LaTiSbO6 in P-31c; r2SCAN shifted to the HSE06 gap; RI (long-wavelength limit): 1.99; electronic dielectric constant: 3.95; index of refraction n for 589 nm light: 2.03; Δn (long-wavelength limit): 0.064; optical birefringence at 589 nm: 0.070; Abbe coefficient: 32
IrMnO4 in Cmmm, #65; HSE; theoretical band gap in one spin channel: 2.53 eV
Al8La3Sc in R3m, #160; r²SCAN; lanthanum 5d occupation number per atom: 2.5; La 5d-band center vs. EF (occupied states): -2.10 eV; lanthanum 4f occupation number per atom: 0.2; La 4f-band center vs. EF (occupied states): -1.36 eV; scandium 3d occupation number per atom: 1.8; Sc 3d-band center vs. EF (occupied states): -1.34 eV
AgAu3Mg2 in C2/m, #12; r²SCAN; silver electric field gradient (Vzz): -5.74 ×10²¹ V/m²; ηQ(Ag): 0.30
Cd4ClHHg3O7 in C2/m, #12; HSE; theoretical minimum direct band gap: 1.84 eV
Fe2O7P2 in C2/m, #12; HSE; theoretical bandgap: 4.0 eV
MgP2O6 in C2/m; HISS+SOC (remark: doubtful); harmonic mean of the directional hole effective masses: 1.774 mₑ
MoO6Sc2 in P42/mnm, #136; r²SCAN; mn* parallel to the (001) plane: 4.7 mₑ; electron effective mass along c: 1.5 mₑ
PtScSi in Pnma, #62; Eliashberg theory (on r2SCAN's linear response, with PBEsol's spin-orbit correction); Sommerfeld coefficient γ (r2SCAN, SOC-corrected where applicable): 3.42 mJ/(mol K²); Tc (anisotropic Eliashberg, r2SCAN, any SOC correction included): 0.3 K; total EPC strength: 0.40; isotropic Migdal–Eliashberg critical temperature: 0.3 K; London magnetic penetration depth of the defect-free crystal (r2SCAN plus any SOC correction): 66 nm; clean-limit coherence length (r2SCAN, with any SOC correction): 1712 nm
Ge2HfSSe5 in Cm, #8; r2SCAN+D3(BJ); cell volume per atom: 24 Å3/atom
LuO4V in P2/c, #13; LDA; total energy with respect to the I41/amd structure: 38.88 meV atom⁻¹
Ba2MgGa2 in Immm; r²SCAN; heat of formation: -0.4 eV per atom